Calculated properties

Calculations on CaLa5Ir4 (space group No. 12) with r2SCAN yield an average Bader volume per Ca atom of 14.7 Å3, an average Bader volume per La atom of 23.6 Å3 and an average Bader volume per Ir atom of 33.6 Å3. Calculations on PbTi3O7 (space group P21/m) with r2SCAN yield a volume of 12 Å³/atom. With PBEsol, we obtain for ordered Cd0.75Hg0.25S0.25Se0.25Te0.5 (space group No. 38) a G_H of 13.76 GPa, a polycrystalline Young's modulus (Hill) of 37.61 GPa, a highest Γ-point phonon frequency of the simulation cell of 248.6 1/cm, a mixing enthalpy with respect to Amm2 Hg4SSeTe2 and Amm2 Cd4SSeTe2 of 6.528 meV/atom, a Hill-averaged Poisson ratio of 0.367 and a longitudinal acoustic velocity (polycrystalline average) of 3.251 km s⁻¹. Calculations on Ca2Ir3Si5 (space group C2/c) with r2SCAN yield a computed energy gap including spin-orbit interaction of 0.00 eV.